Computed values

We ran r²SCAN+rVV10 with HSE06 band edges on the N_{Se} defect in β-germanium(IV) selenide (space group P2_1/c) (4e site (0.43, 0.17, 0.4)) and found that its emission linewidth at 300 K for electron capture by the 0 charge state is 0.37 eV. When the Al_{Sc} defect in monoclinic scandium(III) oxide (Wyckoff site 4i, x = 0.47, y = 0, z = 0.18) is calculated with r²SCAN with HSE06 band edges, the emission linewidth at 300 K for electron capture by the +1 charge state is 0.71 eV. When the V_{Mg} defect in olivine-type Mg2SiS4 (4c lattice site at (0.23, 0.25, 0.49) in reduced coordinates) is calculated with r²SCAN with HSE06 band edges (remark: further charges may be stable), the emission linewidth at 300 K for electron capture by the -1 charge state is 0.39 eV. We ran r²SCAN with HSE06 band edges on the Sc_{Hf} defect in RbHfF5 (space group Cmce) and found that its emission linewidth at 300 K for electron capture by the 0 charge state is 0.97 eV. We ran r²SCAN with HSE06 band edges on the Mg_{Y} defect in yttrium orthoscandate (space group Pnma) and found that its emission linewidth at 300 K for electron capture by the 0 charge state is 0.75 eV.